Task: estimate the GGA-PBEsol result for rhombohedral Pb6HgSTe6 (R3m) (remark: doubtful: the gap is so narrow that the bands may be inverted).
Answer: electron band mass 0.25 m_0

Q: What does r²SCAN give for YHfNi2Al4 (Amm2)?
A: The Re(ε) at 633 nm is 0.19 and the imaginary permittivity ε″ at 633 nm is 23.

Task: estimate the r²SCAN result for monoclinic Ba2Rh2In3 (C2/m).
Answer: absorptive part of the interband relative permittivity at 3 eV 10 and absorptive part of the interband relative permittivity at 5 eV 5.2

Task: estimate the r2SCAN+rVV10 result for tetragonal CsAuCl3 perovskite (I4/mmm).
Answer: vibrational Helmholtz energy A_vib at 50 K 21 meV per atom, vibrational Helmholtz energy A_vib at 100 K 13 meV per atom, vibrational Helmholtz energy A_vib at 200 K -17 meV per atom, vibrational Helmholtz energy A_vib at 298 K -58 meV per atom, vibrational Helmholtz energy A_vib at 600 K -228 meV per atom and vibrational Helmholtz energy A_vib at 1000 K -514 meV per atom

Task: estimate the r²SCAN result for hexagonal Hf3Zr3NiSn2 (P-62m).
Answer: elastic constant C11 211 GPa, elastic constant C12 69.2 GPa, elastic constant C13 99.1 GPa, elastic constant C33 149 GPa and elastic constant C44 88.4 GPa

Q: What does DFT-LDA give for the neutral Te vacancy (V_Te) (site 3 of 6) in monoclinic WMo3S2Te6 (Cm) (24 atoms per supercell)?
A: The theoretical energy gap between occupied and unoccupied states is 0.015 eV.

Q: What does r2SCAN with HSE06 band edges give for O on the Se site (O_Se) in pyrite-type MgSe2?
A: The charge-state transition level (0/1−) referenced to the VBM is 1.14 eV, the charge-state transition level (0/1−) under the CBM is 1.50 eV, the charge-state transition level (1−/2−) referenced to the VBM is 1.46 eV and the charge-state transition level (1−/2−) under the CBM is 1.18 eV.

Task: estimate the r²SCAN result for orthorhombic TiGaAl (Cmcm).
Answer: net spin moment 0.00 μB/atom

Task: estimate the r²SCAN result for monoclinic Hf2TiNiPd3As4 (Pm).
Answer: mean Bader basin volume V_Bader of Hf 13.6 Å³, mean Bader basin volume V_Bader of Ti 10.4 Å³, mean Bader basin volume V_Bader of Ni 13.2 Å³, mean Bader basin volume V_Bader of Pd 18.0 Å³ and mean Bader basin volume V_Bader of As 20.4 Å³

Task: estimate the r²SCAN result for orthorhombic Ca3PdPt2 (Cmmm).
Answer: σ_abs/V for a small spherical nanoparticle in water at λ = 400–700 nm 32 μm²/μm³ and σ_abs/V for a small spherical nanoparticle in water at λ = 700–1350 nm 3.5 μm²/μm³

Task: estimate the r2SCAN+rVV10 result for triclinic C22H24N6O12Zn2 (P-1).
Answer: theoretical E_gap 3.85 eV

Q: What does r²SCAN give for orthorhombic LaGaOS2 (Pbcm)?
A: The high-frequency dielectric constant is 6.25, the ionic dielectric constant is 16.2, the real part of the refractive index is 2.50, the n_max − n_min is 0.150, the reflectivity below the band gap is 0.184 and the αe is 14.1 Å³ per formula unit.

Task: estimate the r²SCAN result for monoclinic Bi2O3 (P21/c) (300 K).
Answer: size of cubic forces relative to harmonic forces in per cent for classical thermal motion 15, four-phonon share of heat-carrying phonon scattering in per cent 13 and coherence contribution to lattice thermal conductivity in percent 48

Q: What does r²SCAN give for tetragonal Sc4MgPt5 (P4/mmm)?
A: The Sc 3d projected DOS at the Fermi level (states/eV per Sc atom) is 0.46 and the Pt 5d projected DOS at the Fermi level (states/eV per Pt atom) is 0.22.

Task: estimate the r²SCAN result for a (103)-oriented surface of tetragonal SrIrGa3 (I4mm).
Answer: surface energy per unit area 1.02 J m-2

Q: What does HSE06+SOC give for electrons in Sr3AlSb3 (Cmce)?
A: The thermopower at room temperature for a doping level of 1e+18 cm⁻³ is -389 uV/K, the thermopower at room temperature for a doping level of 1e+19 cm⁻³ is -200 uV/K, the thermopower at room temperature for a doping level of 1e+20 cm⁻³ is -71 uV/K and the thermopower at room temperature for a doping level of 1e+21 cm⁻³ is -34 uV/K.

Task: estimate the r2SCAN+SOC result for Na2LaTcN4 (Pmn21).
Answer: VB spin splitting 2 meV and conduction-band spin splitting 24 meV

Task: estimate the r2SCANh, of the electrons alone, at long wavelengths result for orthorhombic Mg3MoN4 (Pmn21).
Answer: n_max − n_min 0.076 and real part of the refractive index 2.169

Task: estimate the r2SCAN+D3(BJ)+SOC result for AgCOBr (Pmn21).
Answer: volume 22.0 Å³ per atom

Q: What does r2SCAN+rVV10 give for a rhombohedral InSe(0001)/SrMg2Sb2(0001) junction?
A: The W_sep is 0.311 J m-2, the minimum distance across the interface d_min is 3.06 angstrom and the interfacial dipole energy is 0.261 eV.

Q: What does r2SCAN+rVV10 give for a (010)-oriented surface of orthorhombic AgC2N3 (Pnma) (terminated by AgC2N3 over AgC2N3, from the bulk band edges)?
A: The surface electron affinity χ is 2.58 eV.

Q: What does r²SCAN give for monoclinic Ca4CoNi2C5 (C2/m)?
A: The ∂Eg/∂p is 21.7 meV/GPa, the theoretical ∂Eg/∂(ln V) is -1.77 eV, the slope of ln(magnetic moment) vs. ln(volume) is 1.52 and the B is 81.7 GPa.

Task: estimate the r²SCAN result for orthorhombic HfV3B4 (Pmm2).
Answer: modulus of rigidity 206 GPa, elastic modulus 486 GPa, Poisson's ratio 0.18, density 7.80 g cm⁻³, B 251 GPa and A^U 0.11

Q: What does GGA-PBEsol give for tetragonal ordered Mo0.5W0.5Si2 (P4/nmm)?
A: The average DOS within approximately ±0.4 eV of the Fermi level is 0.113 states/eV per atom.